r2SCAN+rVV10 predicts that rhombohedral RbK2BiI6 (rubidium potassium bismuth iodide) in R3, no. 146 has a NN Bi–I separation of 3.08 Å, a NN K–I separation of 3.44 Å and a NN Rb–I separation of 3.52 Å.

r²SCAN gives hexagonal Ti4GaSnN2 (titanium gallium tin nitride) in P-6m2, no. 187 a NN Ti–N separation of 2.09 Å, a NN Ti–Ga separation of 2.78 Å and a NN Ti–Sn separation of 2.92 Å.